DFT results

r²SCAN run on Ca2IrGe2 (C2/m) finished: magnetic moment per atom = 0.00 μB per atom
r²SCAN+U run on Zn2Cr3O8 (P-1) finished: magnetic moment per atom = 0.46 μB per atom